According to r2SCAN, Mg5Cu6Al in Immm has a width of hyperbolic range of 0.00 eV and a mean interband ε2 from 800 to 2500 nm of 25.
At the r2SCAN level, Rh5IrZn6 in Cmmm shows a width of hyperbolic range of 0.00 eV and a mean interband ε2 from 800 to 2500 nm of 13.
According to r2SCAN, Ca2Pd5Cu5 in Pmmm has a width of hyperbolic range of 0.00 eV and a mean interband ε2 from 800 to 2500 nm of 28.
At the r2SCAN level, Mg5Pt6Sb in Immm shows a width of hyperbolic range of 0.00 eV and a mean interband ε2 from 800 to 2500 nm of 42.
According to r2SCAN, LaRh2GeP in P4/nmm has a width of hyperbolic range of 0.00 eV and a mean interband ε2 from 800 to 2500 nm of 34.
According to r2SCAN, Sr2Au3In2 in Cmcm has a width of hyperbolic range of 0.00 eV and a mean interband ε2 from 800 to 2500 nm of 37.
At the r2SCAN level, BaIr2Al5 in Immm shows a width of hyperbolic range of 0.00 eV and a mean interband ε2 from 800 to 2500 nm of 23.
According to r2SCAN, Nb2V3P2 in C2/m has a width of hyperbolic range of 0.00 eV and a mean interband ε2 from 800 to 2500 nm of 47.
At the r2SCAN level, La3MgAg4 in P4/mmm shows a width of hyperbolic range of 0.00 eV and a mean interband ε2 from 800 to 2500 nm of 31.
At the r2SCAN level, MgZr3Ti2 in P4/mmm shows a width of hyperbolic range of 0.00 eV and a mean interband ε2 from 800 to 2500 nm of 45.
At the r2SCAN level, CrNi9Si2 in P4/mmm shows a width of hyperbolic range of 0.00 eV and a mean interband ε2 from 800 to 2500 nm of 58.
At the r2SCAN level, Ca8In in I4/mmm shows a width of hyperbolic range of 0.00 eV and a mean interband ε2 from 800 to 2500 nm of 34.
At the r2SCAN level, Rh5Sn3 in Pbam shows a width of hyperbolic range of 0.00 eV and a mean interband ε2 from 800 to 2500 nm of 44.
According to r2SCAN, Pd2Zn5 in P4/mbm has a width of hyperbolic range of 0.00 eV and a mean interband ε2 from 800 to 2500 nm of 19.
According to r2SCAN, MgPt2Ga in I4/mmm has a width of hyperbolic range of 0.00 eV and a mean interband ε2 from 800 to 2500 nm of 20.
According to r2SCAN, LaAu5Ga2Sn in P4/mmm has a width of hyperbolic range of 0.00 eV and a mean interband ε2 from 800 to 2500 nm of 36.
At the r2SCAN level, SrLa2Ag2 in P4/mbm shows a width of hyperbolic range of 0.00 eV and a mean interband ε2 from 800 to 2500 nm of 37.
At the r2SCAN level, AuGe in P63/mmc shows a width of hyperbolic range of 0.00 eV and a mean interband ε2 from 800 to 2500 nm of 37.
According to r2SCAN, CaHfZn in P4/nmm has a width of hyperbolic range of 0.00 eV and a mean interband ε2 from 800 to 2500 nm of 26.
According to r2SCAN, Y4Pd3Ga in Pmm2 has a width of hyperbolic range of 0.00 eV and a mean interband ε2 from 800 to 2500 nm of 39.
At the r2SCAN level, CuAu2Sn4 in C2/m shows a width of hyperbolic range of 0.00 eV and a mean interband ε2 from 800 to 2500 nm of 59.
According to r2SCAN, Zr5Sb3As in P63/mcm has a width of hyperbolic range of 0.00 eV and a mean interband ε2 from 800 to 2500 nm of 41.